First-principles data

r2SCAN+rVV10 predicts that CsLiUTe3 in Cmcm has an effective mass of holes in the a direction of 0.60 m_e, a hole effective mass along [001] of 1.4 m_e and a m_h* along b of 4.2 m_e.
r2SCAN meta-GGA predicts that Tb(CH3ON)2(HCO2)3 in C2 has a hole effective mass at 13° from the c* axis of 2.8 m_e, a m_h* along b of 10 m_e and an effective hole mass along a direction 13° from the a axis of 13 m_e.